Compound  Symmetry  System  Functional  Reorganisation energy λ for electron capture by a centre of charge 0 [eV]  Average phonon energy for electron capture in charge state 0 [meV]  Huang–Rhys factor (lower bound) for electron capture in the 0 charge state
tetragonal Al₄C₂SeS  I4̄, tetragonal  point defect Mg(Al)  r2SCAN with HSE06 band edges  0.29  55  5.3